Computed values

We ran r2SCAN on Rb2ThB2O6 (space group R-3m) and found that its number of 2p electrons per boron atom in filled states is 1.0, its boron 2p band centre (filled states only, valence band top at zero) is -4.09 eV, its number of 2p electrons per oxygen atom in filled states is 4.9 and its oxygen 2p band centre (filled states only, valence band top at zero) is -2.49 eV.
We ran r2SCAN on Gd2SrF8 (space group C2/m) and found that its number of 5d electrons per gadolinium atom in filled states is 0.9, its gadolinium 5d band centre (filled states only, valence band top at zero) is -2.54 eV, its number of 4f electrons per gadolinium atom in filled states is 7.1, its gadolinium 4f band centre (filled states only, valence band top at zero) is -0.71 eV, its number of 2p electrons per fluorine atom in filled states is 5.6 and its fluorine 2p band centre (filled states only, valence band top at zero) is -1.69 eV.
When Ga3Ir4NiLa2 (space group P-4m2) is calculated with r2SCAN, the number of 5d electrons per lanthanum atom in filled states is 2.0, the EF-referenced center of mass of the occupied La 5d partial DOS is -2.86 eV, the number of 4f electrons per lanthanum atom in filled states is 0.2, the EF-referenced center of mass of the occupied La 4f partial DOS is -1.93 eV, the number of 3d electrons per nickel atom in filled states is 8.7 and the EF-referenced center of mass of the occupied Ni 3d partial DOS is -1.90 eV.
When Nb3SI3Br3Cl (space group P3m1) is calculated with r²SCAN+rVV10, the number of 4d electrons per niobium atom in filled states is 4.0, the niobium 4d band centre (filled states only, valence band top at zero) is -2.35 eV, the number of 3p electrons per sulfur atom in filled states is 4.3, the sulfur 3p band centre (filled states only, valence band top at zero) is -3.26 eV, the number of 5p electrons per iodine atom in filled states is 5.2 and the iodine 5p band centre (filled states only, valence band top at zero) is -2.47 eV.